Computed values

NaNbO2 (P63/mmc) by r2SCAN → heat capacity at constant volume (50 K) 4.4 J/(mol K), heat capacity at constant volume (100 K) 23.2 J/(mol K), heat capacity at constant volume (200 K) 58.4 J/(mol K), heat capacity at constant volume (298 K) 76.4 J/(mol K), heat capacity at constant volume (600 K) 92.8 J/(mol K), heat capacity at constant volume (1000 K) 97.2 J/(mol K)
Ti2Cu3 (P4/nmm), +3.6% biaxial strain in the (001) plane, other dimensions held by PBEsol+DMFT → electronic specific heat coefficient 14.125 mJ/(mol K²)
Sc3PdAu2In3 (P-62m, #189) by r2SCAN → heat capacity at constant volume (50 K) 87.3 J/(mol K), heat capacity at constant volume (100 K) 163.8 J/(mol K), heat capacity at constant volume (200 K) 206.1 J/(mol K), heat capacity at constant volume (298 K) 216.0 J/(mol K), heat capacity at constant volume (600 K) 222.3 J/(mol K), heat capacity at constant volume (1000 K) 224.1 J/(mol K)
Ir2CuZn5 (I4/mmm, #139) by r2SCAN → E above hull 39 meV/atom, cohesion energy 3.41 eV atom⁻¹, D(EF) 0.31 per eV per atom, unrenormalised electronic heat capacity coefficient 5.84 mJ/(mol K²), calculated density 12.1 g/cc, heat of formation with spin-orbit effects included -0.216 eV atom⁻¹